Calculated properties

According to r2SCAN, Sr6ScGa(BO3)6 (space group R-3) has a B-centered electron polaron level depth of 0.00 eV.